formula	symmetry	case	theory	result
monoclinic SiH3I	P2_1/c	-	r2SCAN+rVV10	net moment 0.0 μB per atom
triclinic SnHg2F6	P-1	-	r²SCAN	density 7.05 g/cm³; cohesive energy 3.18 eV/atom
B2 cobalt aluminide	-	-	GGA-PBEsol	volume 11 Å³ per atom
TaWGe2Si2	-	(100) film, about 8 Å thick (on the ordered crystal's own axes)	rev-vdW-DF2	calculated band gap 0.0 eV